Calculated properties

SevenNet-0 (machine-learned potential) predicts that orthorhombic LaSn [Cmcm, No. 63] has a unit cell volume of 260.5 Å³, a number of formula units Z of 4 and a volume per atom of 32.57 Å³.